{"compound": "VAuF4", "space_group": "Pmmn", "method": "PBE+U", "unit cell volume [Å³]": 219.4, "number of formula units Z": 2}
{"compound": "Cd2Mg2TeSe3", "space_group": "C2", "method": "r2SCAN", "unit-cell volume [Å³]": 466.1, "number of formula units Z": 2, "volume per atom [Å³]": 29.13}